cesium copper fluoride (Cs3Cu2F7) in I4/mmm; hybrid DFT (HSE06); calculated band gap 3.0 eV
calcium copper zirconium sulfide (Ca2Cu2ZrS5) in C2/m; DFT (r2SCAN); electron density of states mass 0.68 m_e; effective density of conduction states at 300 K 1.4e+19 per cm³; distance to the next conduction band 1.50 eV; hole mass 0.91 m_e; hole density of states mass 1.1 m_e; effective density of valence states at 300 K 2.9e+19 per cm³
amorphous Ta62Cu38; DFT (r2SCAN) (remark: a learned potential made the glass; some cells are partly ordered); density 14.2 g/cm³
titanium oxide (TiO2) in Pnma, mobile electrons; HSE06+SOC; Seebeck coefficient at 300 K (doping 1e+18 per cm³) -687 μV/K; Seebeck coefficient at 300 K (doping 1e+19 per cm³) -489 μV/K; Seebeck coefficient at 300 K (doping 1e+20 per cm³) -292 μV/K; Seebeck coefficient at 300 K (doping 1e+21 per cm³) -108 μV/K
RbCd4P2As in R-3m; DFT (PBEsol); lowest optical phonon at the zone centre (negative if imaginary) 35.34 cm⁻¹
Mg4Zn2Al in R-3m; DFT (r2SCAN); mean Bader basin volume (Mg) 7.9 Å³; mean Bader basin volume (Zn) 37.7 Å³; mean Bader basin volume (Al) 29.3 Å³
cadmium zinc selenide (CdZn4Se5) in I-4m2; DFT (r2SCAN); bulk modulus 62 GPa
C6H8Cu2I2N2 in P-1; DFT (r2SCAN); r2SCAN gap without the coupling 1.82 eV